We ran r2SCAN on cubic SnZr6Te (space group Pm-3) and found that its principal EFG component Vzz at the Zr site is 7.97 ×10²¹ V/m², its zirconium electric field gradient (EFG) asymmetry parameter is 0.80, its magnitude of the Zr quadrupole coupling constant is 33.9 MHz, its max. NQR freq. (Zr) is 9.27 MHz, its principal EFG component Vzz at the Sn site is 0.00 ×10²¹ V/m² and its principal EFG component Vzz at the Te site is 0.00 ×10²¹ V/m².
When monoclinic Zr2UCa3N6 (space group C2/m) is calculated with r2SCAN, the principal EFG component Vzz at the Zr site is 3.51 ×10²¹ V/m², the zirconium electric field gradient (EFG) asymmetry parameter is 0.06, the magnitude of the Zr quadrupole coupling constant is 14.9 MHz and the max. NQR freq. (Zr) is 4.48 MHz.
When cubic MnCdCs2Cl6 (space group Fm-3m) is calculated with r2SCAN+U+rVV10, the principal EFG component Vzz at the Cs site is 0.00 ×10²¹ V/m², the principal EFG component Vzz at the Cd site is 0.021 ×10²¹ V/m², the cadmium electric field gradient (EFG) asymmetry parameter is 0.00, the principal EFG component Vzz at the Mn site is 0.02 ×10²¹ V/m², the manganese electric field gradient (EFG) asymmetry parameter is 0.00 and the magnitude of the Mn quadrupole coupling constant is 0.159 MHz.
We ran r2SCAN on orthorhombic Al3La3Si2 (space group Cmcm) and found that its principal EFG component Vzz at the Si site is 1.93 ×10²¹ V/m² and its silicon electric field gradient (EFG) asymmetry parameter is 0.68.